Calculated properties

compound, symmetry, theory, result
Sc2RuIr, Fm-3m, r²SCAN, nearest-neighbour bond length d(Sc–Ir) 2.77 Å; nearest-neighbour bond length d(Sc–Ru) 2.77 Å
CaMgCoF6, P-31c, r2SCAN+U, nearest-neighbour bond length d(Mg–F) 1.98 Å; nearest-neighbour bond length d(Co–F) 2.04 Å; nearest-neighbour bond length d(Ca–F) 2.28 Å
La3Y2TaN6, C2/m, r²SCAN, nearest-neighbour bond length d(Ta–N) 2.19 Å; nearest-neighbour bond length d(Y–N) 2.43 Å; nearest-neighbour bond length d(La–N) 2.54 Å
MnAsSe, Pmn2_1, r²SCAN, nearest-neighbour bond length d(As–Se) 2.43 Å; nearest-neighbour bond length d(Mn–As) 2.58 Å
Zr2Mo3Si4, Pnma, r²SCAN, d_NN(Si–Si) 2.47 Å; nearest-neighbour bond length d(Mo–Si) 2.48 Å; nearest-neighbour bond length d(Zr–Si) 2.73 Å
Ra2SrTeO6, Fm-3m, r²SCAN, nearest-neighbour bond length d(Te–O) 1.94 Å; nearest-neighbour bond length d(Sr–O) 2.41 Å; nearest-neighbour bond length d(Ra–O) 3.08 Å
CaTa4N6, Cmcm, r²SCAN, nearest-neighbour bond length d(Ta–N) 1.94 Å; nearest-neighbour bond length d(Ca–N) 2.42 Å
ScIn8, I4/mmm, r²SCAN, nearest-neighbour bond length d(Sc–In) 3.23 Å; d_NN(In–In) 3.24 Å
SrCa2Cu, P4/mmm, r²SCAN, nearest-neighbour bond length d(Ca–Cu) 3.12 Å; d_NN(Sr–Sr) 3.72 Å
CaNiCuP2, I-4m2, r²SCAN, d_NN(P–P) 2.28 Å; nearest-neighbour bond length d(Cu–P) 2.32 Å; nearest-neighbour bond length d(Ni–P) 2.32 Å; nearest-neighbour bond length d(Ca–P) 3.00 Å
MnZr3S6, Cmc2_1, r²SCAN, nearest-neighbour bond length d(Mn–S) 2.33 Å; nearest-neighbour bond length d(Zr–S) 2.57 Å
K3Na2PuO6, C2/m, r²SCAN, nearest-neighbour bond length d(Pu–O) 2.02 Å; nearest-neighbour bond length d(Na–O) 2.44 Å; nearest-neighbour bond length d(K–O) 2.62 Å
Ca2MnInO5, P2_1, r2SCAN+U, nearest-neighbour bond length d(Mn–O) 1.89 Å; nearest-neighbour bond length d(In–O) 2.12 Å; nearest-neighbour bond length d(Ca–O) 2.27 Å
Ag6Zn5In, Cmmm, r²SCAN, nearest-neighbour bond length d(Ag–Zn) 2.68 Å; nearest-neighbour bond length d(Ag–In) 2.85 Å
BeCdSn2P4, I-4, r²SCAN, nearest-neighbour bond length d(Be–P) 2.22 Å; nearest-neighbour bond length d(Sn–P) 2.51 Å; nearest-neighbour bond length d(Cd–P) 2.54 Å
Sc2ZrFeCu2Al3, Amm2, r²SCAN, nearest-neighbour bond length d(Cu–Al) 2.49 Å; nearest-neighbour bond length d(Fe–Al) 2.54 Å; nearest-neighbour bond length d(Sc–Fe) 2.70 Å; nearest-neighbour bond length d(Zr–Fe) 2.71 Å
BaTiN2, P4/nmm, r²SCAN, nearest-neighbour bond length d(Ti–N) 1.81 Å; nearest-neighbour bond length d(Ba–N) 2.83 Å
Hf3Zn2In, P4/mmm, r²SCAN, nearest-neighbour bond length d(Hf–Zn) 2.85 Å; d_NN(In–In) 3.05 Å
La2Zn3In5, Ibam, r²SCAN, nearest-neighbour bond length d(Zn–In) 2.57 Å; nearest-neighbour bond length d(La–In) 3.36 Å
Sc5As4Se, I4/m, r²SCAN, nearest-neighbour bond length d(Sc–As) 2.69 Å; nearest-neighbour bond length d(Sc–Se) 2.73 Å
Eu2AmMoO6, P-1, r2SCAN+U, nearest-neighbour bond length d(Mo–O) 2.03 Å; nearest-neighbour bond length d(Am–O) 2.22 Å; nearest-neighbour bond length d(Eu–O) 2.41 Å
Ce2UAs2N2, C2/m, r²SCAN, nearest-neighbour bond length d(U–N) 1.94 Å; nearest-neighbour bond length d(Ce–N) 2.48 Å; nearest-neighbour bond length d(U–As) 2.87 Å
BaY4Si3O13, P6_3, r²SCAN, nearest-neighbour bond length d(Si–O) 1.62 Å; nearest-neighbour bond length d(Y–O) 2.19 Å; nearest-neighbour bond length d(Ba–O) 2.62 Å
MgAl2Si6O16, P1, r²SCAN, nearest-neighbour bond length d(Si–O) 1.57 Å; nearest-neighbour bond length d(Al–O) 1.70 Å; nearest-neighbour bond length d(Mg–O) 1.99 Å